Calculated properties

VCaO₂ (space group R3̄m) by r2SCAN+U -> rms displacement along one axis at 298 K (Ca) 0.065 Å, rms displacement along one axis at 298 K (V) 0.061 Å, rms displacement along one axis at 298 K (O) 0.069 Å